Simulation summary

At1 Cl4 Cs5 in I4/m / r²SCAN+rVV10 / formation energy relative to the convex hull 67 meV atom⁻¹ / density 3.73 g cm⁻³ / DFT+SOC formation energy -2.107 eV atom⁻¹
Cd2P2O7·2H2O in P-1 / DFT (r2SCAN) / formation energy relative to the convex hull 0.0 meV atom⁻¹ / cohesive energy of the solid 4.32 eV atom⁻¹ / density 4.03 g cm⁻³
Ag2 Ba1 S2 Se2 Sn1 in C2 / r²SCAN+rVV10 / formation energy relative to the convex hull 4 meV atom⁻¹ / cohesive energy of the solid 3.84 eV atom⁻¹ / density 5.49 g cm⁻³ / DFT+SOC formation energy -0.891 eV atom⁻¹
Li1 Mn2 O6 Sb1 in R3 / r²SCAN+U / formation energy relative to the convex hull 42 meV atom⁻¹ / density 5.13 g cm⁻³ / DFT+SOC formation energy -1.937 eV atom⁻¹
Na3 O4 Pt1 in P2/c / DFT (r2SCAN) / formation energy relative to the convex hull 8 meV atom⁻¹ / cohesive energy of the solid 3.83 eV atom⁻¹ / density 5.86 g cm⁻³ / DFT+SOC formation energy -1.312 eV atom⁻¹
Ce2 Ho1 Rb3 S6 in C2/m / r²SCAN+rVV10 (remark: 4f levels left out) / formation energy relative to the convex hull 6 meV atom⁻¹ / density 4.33 g cm⁻³ / total magnetic moment without the Ho 4f contribution 2 μB per formula unit
C6H4F2O (difluorophenol) in P212121 / r²SCAN+rVV10 / formation energy relative to the convex hull 311 meV atom⁻¹ / cohesive energy of the solid 5.11 eV atom⁻¹ / density 1.71 g cm⁻³
P1 S1 Tb1 in Pnma / DFT (r2SCAN) (remark: 4f levels left out) / formation energy relative to the convex hull 0.0 meV atom⁻¹ / density 6.10 g cm⁻³
Ir1 Np1 O6 Sr1 in P-31c / DFT (r2SCAN) / formation energy relative to the convex hull 106 meV atom⁻¹ / cohesive energy of the solid 5.76 eV atom⁻¹ / density 7.54 g cm⁻³ / DFT+SOC formation energy -2.432 eV atom⁻¹
H6 N1 O2 P1 in Cmme / r²SCAN+rVV10 / formation energy relative to the convex hull 21 meV atom⁻¹ / cohesive energy of the solid 3.67 eV atom⁻¹ / density 1.71 g cm⁻³; vs experiment: density 1.634 g/cm³ (298 K)
Cd1 Cl9 Cs3 Pb2 in P-3m1 / r²SCAN+rVV10 / formation energy relative to the convex hull 17 meV atom⁻¹ / cohesive energy of the solid 3.28 eV atom⁻¹ / density 4.18 g cm⁻³ / DFT+SOC formation energy -1.790 eV atom⁻¹
Cs3 Ge2 O7 Tl1 in C2/c / DFT (r2SCAN) / formation energy relative to the convex hull 0.0 meV atom⁻¹ / cohesive energy of the solid 4.14 eV atom⁻¹ / density 5.18 g cm⁻³ / DFT+SOC formation energy -1.690 eV atom⁻¹